DFT results

[r2SCAN+rVV10] Ac2Rh2I in P-6m2: energy above the convex hull = 0.0 meV/atom, energy of cohesion = 5.18 eV atom⁻¹, total DOS at the Fermi energy = 0.60 per eV per atom, bare electronic specific heat coefficient γ = 7.10 mJ/(mol K²), crystal density = 8.58 g/cm3, formation energy with SOC = -1.012 eV atom⁻¹
[DFT (r2SCAN)] MgIrP in Pnma: energy above the convex hull = 22 meV/atom, energy of cohesion = 4.77 eV atom⁻¹, total DOS at the Fermi energy = 0.26 per eV per atom, bare electronic specific heat coefficient γ = 1.80 mJ/(mol K²), crystal density = 9.26 g/cm3, formation energy with SOC = -0.681 eV atom⁻¹
[DFT (r2SCAN)] Rh5In6 in Immm: energy above the convex hull = 6 meV/atom, energy of cohesion = 4.29 eV atom⁻¹, total DOS at the Fermi energy = 0.39 per eV per atom, bare electronic specific heat coefficient γ = 10.2 mJ/(mol K²), crystal density = 10.31 g/cm3
[r2SCAN+rVV10] ordered AuTe0.5Se0.5 in Cm: energy above the convex hull = 9 meV/atom, energy of cohesion = 3.28 eV atom⁻¹, total DOS at the Fermi energy = 0.16 per eV per atom, bare electronic specific heat coefficient γ = 0.74 mJ/(mol K²), crystal density = 10.08 g/cm3, formation energy with SOC = -0.063 eV atom⁻¹
[DFT (r2SCAN)] Ca3Au3Ge in C2/m: energy above the convex hull = 59 meV/atom, energy of cohesion = 3.68 eV atom⁻¹, total DOS at the Fermi energy = 0.42 per eV per atom, bare electronic specific heat coefficient γ = 7.00 mJ/(mol K²), crystal density = 7.79 g/cm3, formation energy with SOC = -0.776 eV atom⁻¹
[DFT (r2SCAN)] CaAu2Si in Cmcm: energy above the convex hull = 38 meV/atom, energy of cohesion = 3.99 eV atom⁻¹, total DOS at the Fermi energy = 0.41 per eV per atom, bare electronic specific heat coefficient γ = 3.88 mJ/(mol K²), crystal density = 9.20 g/cm3, formation energy with SOC = -0.614 eV atom⁻¹
[DFT (r2SCAN)] Pu5Os3 in I4/mcm: energy above the convex hull = 16 meV/atom, energy of cohesion = 5.21 eV atom⁻¹, total DOS at the Fermi energy = 1.59 per eV per atom, bare electronic specific heat coefficient γ = 30.00 mJ/(mol K²), crystal density = 16.95 g/cm3, formation energy with SOC = -0.179 eV atom⁻¹; vs experiment: density = 17.48 g/cm³ (W5Si3 type, X-ray density)
[DFT (r2SCAN)] Zr3Ru2 in P4/mmm: energy above the convex hull = 12 meV/atom, energy of cohesion = 6.50 eV atom⁻¹, total DOS at the Fermi energy = 0.38 per eV per atom, bare electronic specific heat coefficient γ = 4.55 mJ/(mol K²), crystal density = 8.58 g/cm3
[DFT (r2SCAN)] Mg5In in Cmmm: energy above the convex hull = 10 meV/atom, energy of cohesion = 1.89 eV atom⁻¹, total DOS at the Fermi energy = 0.39 per eV per atom, bare electronic specific heat coefficient γ = 5.52 mJ/(mol K²), crystal density = 2.92 g/cm3
[DFT (r2SCAN)] Ti6NiRh5 in Immm: energy above the convex hull = 39 meV/atom, energy of cohesion = 5.71 eV atom⁻¹, total DOS at the Fermi energy = 1.07 per eV per atom, bare electronic specific heat coefficient γ = 30.4 mJ/(mol K²), crystal density = 8.21 g/cm3
[DFT (r2SCAN)] La6CoNiIn2 in P-1: energy above the convex hull = 58 meV/atom, energy of cohesion = 4.10 eV atom⁻¹, total DOS at the Fermi energy = 0.79 per eV per atom, bare electronic specific heat coefficient γ = 18.6 mJ/(mol K²), crystal density = 6.37 g/cm3
[DFT (r2SCAN)] Y6Pt5Au in Cmmm: energy above the convex hull = 74 meV/atom, energy of cohesion = 5.93 eV atom⁻¹, total DOS at the Fermi energy = 0.54 per eV per atom, bare electronic specific heat coefficient γ = 15.4 mJ/(mol K²), crystal density = 11.03 g/cm3, formation energy with SOC = -1.190 eV atom⁻¹
[DFT (r2SCAN)] TiMo in Cmmm: energy above the convex hull = 44 meV/atom, energy of cohesion = 5.23 eV atom⁻¹, total DOS at the Fermi energy = 1.09 per eV per atom, bare electronic specific heat coefficient γ = 5.12 mJ/(mol K²), crystal density = 7.47 g/cm3
[r2SCAN+rVV10] Pd3Se4 in R-3m: energy above the convex hull = 67 meV/atom, energy of cohesion = 3.74 eV atom⁻¹, total DOS at the Fermi energy = 0.36 per eV per atom, bare electronic specific heat coefficient γ = 5.88 mJ/(mol K²), crystal density = 7.74 g/cm3
[DFT (r2SCAN)] YZrCo2 in Amm2: energy above the convex hull = 153 meV/atom, energy of cohesion = 4.88 eV atom⁻¹, total DOS at the Fermi energy = 0.54 per eV per atom, bare electronic specific heat coefficient γ = 5.04 mJ/(mol K²), crystal density = 6.61 g/cm3
[DFT (r2SCAN)] Sr2Pt2Zn in Immm: energy above the convex hull = 0.0 meV/atom, energy of cohesion = 4.12 eV atom⁻¹, total DOS at the Fermi energy = 0.43 per eV per atom, bare electronic specific heat coefficient γ = 5.10 mJ/(mol K²), crystal density = 8.95 g/cm3, formation energy with SOC = -0.805 eV atom⁻¹